First-principles data

[r²SCAN] La2YCu3O6 (space group C2/m, No. 12): energy relative to the composition-weighted average of YCuO2 and LaCuO2 in their R-3m forms = 8.125 meV/atom